Calculated properties

| Compound | Space group | Case | Method | Remark | Result | experiment |
|---|---|---|---|---|---|---|
| orthorhombic BaIrGa$_3$ | No. 74 | 193Ir Mössbauer effect | r²SCAN | - | Ir isomer shift relative to Ir metal -0.04 mm/s | - |
| cubic ScZrIrPd | No. 216 | - | r²SCAN | - | occupation n_3d per Sc atom 1.8; E$_F$-referenced center of mass of the occupied Sc 3d partial DOS -2.89 eV; occupation n_4d per Zr atom 3.0; E$_F$-referenced center of mass of the occupied Zr 4d partial DOS -3.05 eV; occupation n_5d per Ir atom 8.0; E$_F$-referenced center of mass of the occupied Ir 5d partial DOS -3.29 eV | - |
| rhombohedral La$_2$RhPt$_6$B | No. 166 | - | r²SCAN | - | unscreened free-carrier plasma energy ħω_p 3.70 eV; quasi-static Q$_{LSPR}$ (−ε$_1$/ε$_2$) at 633 nm 0.02; absorptance averaged over the solar spectrum in the opaque limit 40 %; T$_{vis}$ of a 10 nm film 22 %; spectral width of the hyperbolic regime 0.00 eV; interband ε$_2$ averaged over 800–2500 nm 43 | - |
| C14 MgCo2 | P63/mmc | - | r²SCAN | - | atomic volume 13.1 A^3/atom | - |
| rhombohedral VMnRu$_4$Si$_2$ | No. 166 | - | r²SCAN | - | shear elastic modulus 127 GPa; Young's modulus 327 GPa; Poisson's ratio ν 0.29; volumetric mass density 9.17 g/cm^3; inverse volume compressibility 262 GPa; Ranganathan–Ostoja-Starzewski anisotropy index 0.00 | - |
| orthorhombic BaErAgSe$_3$ | No. 63 | - | r2SCAN+rVV10 | - | average second-order on-site IFC of Ag atoms 73 N/m; average second-order on-site IFC of Ba atoms 60 N/m; average second-order on-site IFC of Er atoms 100 N/m; average second-order on-site IFC of Se atoms 96 N/m | - |
| Sc6Ag4AlIn | I4/mmm | - | PBEsol | - | lowest zone-center optical phonon frequency (negative if imaginary) 46.66 cm-1 | - |
| orthorhombic Lu$_3$BC$_3$ | No. 63 | p-type carriers | r2SCAN+SOC | The undoped crystal's own electrons and holes change the coefficient by 10 μV/K or more up to 10²¹ per cm³ at 300 K, up to 10²¹ at 600 K and up to 10²¹ at 900 K, and the second set's often at heavier doping and lower temperature too. Those values, of which some even have their sign reversed, hang on the overlap, and on giving electrons and holes the same relaxation time. r2SCAN can close a real gap | thermoelectric power at 300 K and a carrier density of 1e+18 cm⁻³ -4 uV/K; thermoelectric power at 300 K and a carrier density of 1e+19 cm⁻³ -4 uV/K; thermoelectric power at 300 K and a carrier density of 1e+20 cm⁻³ -4 uV/K; thermoelectric power at 300 K and a carrier density of 1e+21 cm⁻³ 1 uV/K | - |
| hexagonal ThS$_2$ | No. 194 | - | r2SCAN+D4 | - | heat of formation -1.85 eV atom⁻¹ | ThS2 (Pnma): formation enthalpy = -626.3 kJ/mol (298 K) |
| Ni2AuIn4 | R-3m | - | PBEsol | - | bulk modulus B$_0$ 95 GPa | - |
| rhombohedral TiNb$_3$O$_6$ | No. 148 | - | HSE06 | - | computed direct band gap 1.54 eV | - |
| hexagonal Hf$_3$Ru$_3$GeSi$_2$ | No. 189 | - | PBEsol | - | bulk modulus B$_0$ 212 GPa | - |
| NaYOsH6 | F-43m | at 8 GPa | LDA | - | atomic volume 8.4 A^3/atom | - |
| cubic Sr$_3$Pt$_4$Ga$_4$ | No. 217 | - | r²SCAN | - | unscreened free-carrier plasma energy ħω_p 2.42 eV; energy of the lowest plasmon mode 12.23 eV; quasi-static Q$_{LSPR}$ (−ε$_1$/ε$_2$) at 633 nm 0.30; absorptance averaged over the solar spectrum in the opaque limit 43 %; T$_{vis}$ of a 10 nm film 44 %; interband ε$_2$ averaged over 800–2500 nm 44 | - |
| tetragonal Sr$_5$Au$_4$Ge | No. 123 | - | r²SCAN | - | minimum strontium–gold bond distance d$_{min}$ 3.28 Å; minimum strontium–germanium bond distance d$_{min}$ 3.31 Å | - |
| hexagonal YCo$_3$Sn$_2$ | No. 191 | - | r2SCAN+SOC | - | Co orbital magnetic moment (spin quantization axis along c) 0.089 μB; m$_{orb}$(Co) for M ∥ a 0.075 μB | - |
| hexagonal ordered NaTa$_{0.5}$Nb$_{0.5}$Te$_2$ | No. 187 | - | r2SCAN+rVV10 shifted to the HSE06 gap | - | real part of the refractive index at 589 nm with the electric field perpendicular to c 3.32; index of refraction along c at a wavelength of 589 nm 3.05 | - |
| ZnHg3Se2Te2 | Cmm2 | - | HSE06 | - | computed E$_g$ (direct) 0.346 eV; directionally averaged hole effective mass (harmonic mean) 0.125 m₀ | - |
| tetragonal Pd$_5$AuBi | No. 123 | - | r²SCAN | - | L* 81; a* (CIELAB colour) 2; CIELAB b* (+ yellow, − blue) 2; C* value in CIELAB color space 3 | - |
| rhombohedral Ba$_2$AuP | No. 160 | - | PET-OMAD-S (machine-learned potential) | - | lowest zone-center optical phonon frequency (negative if imaginary) 52.64 cm-1 | - |
| hexagonal La$_3$CuSnS$_7$ | No. 173 | As substitutional on S (site 3 of 3), 1 of 28 replaced | HSE06 | - | computed largest energy gap near the Fermi level 1.482 eV; computed E$_{gap}$ (HOMO-LUMO) 0.993 eV; net μ$_{spin}$ per cell 1 μB; maximum site-projected spin moment 0.311 μB | - |
| orthorhombic Na$_5$ReN$_4$ | No. 59 | - | HSE06 | - | computed direct band gap 3.14 eV; computed band gap with SOC 3.14 eV; computed minimum direct band gap with spin-orbit coupling 3.14 eV | - |
| tetragonal Pu$_2$N$_2$Te | No. 139 | - | r²SCAN | - | imaginary part of the interband dielectric function at 3 eV 7.5; imaginary part of the interband dielectric function at 5 eV 7.4 | - |
| orthorhombic K$_2$PdS$_2$ | No. 71 | - | r²SCAN | - | maximum phonon frequency 338 cm-1; frequency of the highest longitudinal optical (LO) mode at the Γ point 338 cm-1; ⟨ω$_{ph}$⟩ 167 cm-1; Θ$_D$ from the first moment of the phonon DOS 320 K; width of the largest phonon bandgap 28 cm-1; phonon zero-point energy E$_{ZP}$ 31.0 meV/atom | - |
| monoclinic Tl$_2$GeSeTe | No. 11 | - | LAK | - | computed band-gap energy 0.80 eV | - |
| monoclinic Sc$_8$IrPd$_2$ | No. 12 | - | r²SCAN | metallic, and in good metals electrons carry most of the heat | Pugh's ratio B/G 2.79; v$_l$ 4.82 km s⁻¹; v$_t$ 2.38 km s⁻¹; mean acoustic wave velocity 2.67 km s⁻¹; T$_{Debye}$ 289 K; lower limit of lattice thermal conductivity 0.71 W m-1 K-1 | - |
| monoclinic MnAu$_3$Zn$_4$ | No. 12 | - | r²SCAN | - | ω$_p$ 4.80 eV; rms Fermi velocity ⟨v_F²⟩^(1/2) 6.96 ×10⁵ m/s; bulk resistivity × electron mean free path 15.9 ×10⁻¹⁶ Ω m²; ω$_p$,min 4.42 eV; max. plasma freq. 5.05 eV; figure of merit ρλ along the optimal transport axis 14.1 ×10⁻¹⁶ Ω m² | - |
| CrP2O7 | P21 | - | r2SCAN+U and HSE06 | - | max. polar LO freq. 1267 cm-1 | - |
| rhombohedral LiSbTe$_2$ | No. 166 | - | PBEsol | - | directionally averaged hole effective mass (harmonic mean) 0.550 m₀ | - |
| tetragonal ordered Zr$_{0.5}$Ti$_{0.5}$AuGe$_2$ | No. 99 | - | r²SCAN | - | 4d-projected local density of states at the Fermi level per eV per zirconium atom 0.66; 3d-projected local density of states at the Fermi level per eV per titanium atom 1.03; 5d-projected local density of states at the Fermi level per eV per gold atom 0.13; 4s-projected local density of states at the Fermi level per eV per germanium atom 0.022; 4p-projected local density of states at the Fermi level per eV per germanium atom 0.24 | - |
| monoclinic ordered SrPt$_3$Sn$_{0.5}$Si$_{0.5}$ | No. 12 | 119Sn Mössbauer effect | r²SCAN | - | Sn isomer shift relative to CaSnO$_3$ or SnO$_2$ 1.50 mm/s; Sn quadrupole splitting 1.43 mm/s; EFG tensor eigenvalue V$_{zz}$ for Sn -17.1 ×10²¹ V/m²; η of the EFG at Sn 0.14 | - |
| hexagonal Ti$_2$TaCu$_6$ | No. 191 | Li substitutional on Cu, doped with 5.56% lithium | PBEsol | - | density of electronic states g(E) within roughly 0.4 eV on either side of the Fermi level 0.571 states/eV per atom | - |